Calculations on cubic NbS in Pm-3m with rMS-RPBEl yield an electronic DOS in a window of about ±0.2 eV centered on the Fermi energy of 0.510 states/eV per atom. Calculations on orthorhombic AuSbS<sub>2</sub> in Pnma with BEEF-vdW yield a ΔE<sub>f</sub> of -0.1 eV atom⁻¹.